DFT results

SnGeSTe (R3m) by r2SCAN -> conventional cell volume (hexagonal axes, 12 atoms) 323.5 Å³
Zr2N (P42/mnm) by r2SCAN -> unit-cell volume (Z = 2) 96.84 Å³
LiBiS2 (R-3m) by r2SCAN -> volume of the conventional unit cell (hexagonal axes, Z = 3) 256.7 Å³, volume per atom 21.39 Å³
BaSrPd2Te2 (Pc) by HSE06 -> cell volume 340.1 Å³, number of atoms in the cell 12, volume per atom 28.34 Å³
skutterudite ThPt4Ge12 by PBE -> unit cell volume (34 atoms) 659.6 Å³, volume per atom 19.40 Å³
Cu5S2SeTe2 (R3m) by r2SCAN -> conventional cell volume (hexagonal axes) 616.8 Å³, number of atoms in the cell 30
Y5ScGa2O2 (Amm2) by HSE06 -> conventional cell volume (20 atoms) 409.8 Å³
GaBP2 (R3m) by PBEsol -> unit-cell volume (hexagonal axes) 187.5 Å³, number of atoms in the cell 12, volume per atom 15.62 Å³
SbN9 (R-3) by r²SCAN+D3(BJ) -> volume of the conventional unit cell (hexagonal axes) 841.4 Å³, number of atoms in the cell 60
trisulfane (H2S3) (Fdd2) by r²SCAN+D4 -> conventional cell volume 750.4 Å³, number of atoms in the cell 40
VCo3Al2 (P4/mmm) by PBEsol -> volume of the unit cell 68.61 Å³, number of formula units Z 1, volume per atom 11.44 Å³
C2H6IBi (Pbca) by rVV10 -> unit-cell volume (Z = 8) 1204 Å³, volume per atom 15.05 Å³
CaRuZn2 (P4/mmm) by SOGGA11 -> volume of the conventional unit cell 74.81 Å³, number of atoms in the cell 4
NiGeP2 (Immm) by PBE -> unit cell volume 511.7 Å³, number of formula units Z 8
half-Heusler LuNiSb (F-43m) by PET-OMat-S (machine-learned potential) -> volume of the unit cell 244.8 Å³, number of formula units Z 4
phosphorus pentaselenide (P2Se5) (Fdd2) by PET-OMat-S+D3(BJ) (machine-learned potential) -> unit cell volume 1823 Å³, number of formula units Z 8, volume per atom 32.55 Å³
antimony oxychloride (SbOCl) (R-3) by optB88-vdW -> volume of the unit cell (hexagonal axes, 108 atoms) 2633 Å³
gamma′-Fe4C (Pm-3m) by PBE -> conventional cell volume 53.24 Å³, number of formula units Z 1, volume per atom 10.65 Å³
Ca3Pt4Cd8 (Fm-3m) by r2SCAN -> volume of the conventional unit cell 2486 Å³, number of formula units Z 8
Pa2Rh6B (P4/mmm) by r2SCAN -> cell volume V (Z = 1) 138.5 Å³
pyrochlore lead pyrotantalate (Fd-3m) by MACE-MPA-0 (machine-learned potential) -> cell volume (88 atoms) 1261 Å³
K6NI3 (Fm-3m) by PET-MAD-S 1.6 (machine-learned potential) -> unit cell volume (40 atoms) 1732 Å³
CaSc2HfO6 (R-3) by PBEsol+U -> cell volume V (hexagonal axes, 30 atoms) 413.6 Å³
FeWN2 (P63/mmc) by r2SCAN -> volume of the unit cell (8 atoms) 78.56 Å³
Li4Ag2Ga (Cmmm) by r²SCAN+rVV10 -> cell volume V (Z = 2) 241.4 Å³
4H-zinc sulfide by r2SCAN -> cell volume (8 atoms) 156.5 Å³
SrNiAgGe (P4/nmm) by PET-OMat-S (machine-learned potential) -> cell volume V (Z = 2) 178.6 Å³, volume per atom 22.32 Å³
Mg6S2SeTe3 (P3m1) by PBEsol -> volume of the unit cell 338.4 Å³, number of atoms in the cell 12
BiVO2(SeO3)2 (P21/c) by BLYP (remark: it relaxed far from the starting structure) -> volume of the conventional unit cell (96 atoms) 2287 Å³, volume per atom 23.82 Å³
SnMn2SeS2 (C2/m) by PET-OMat-S (machine-learned potential) (remark: not the ground state) -> volume of the unit cell 467.6 Å³, number of formula units Z 4, volume per atom 19.48 Å³
NiCuAl (P3m1) by PBEsol -> unit cell volume 36.10 Å³, number of atoms in the cell 3
SiGe (C2/m) by PET-OMat-S (machine-learned potential) -> unit cell volume (16 atoms) 351.3 Å³